With PET-OMat-S (machine-learned potential), we obtain for Ga3In2As4Sb [Imm2] a conventional cell volume of 546.6 Å³ and a number of formula units Z of 2.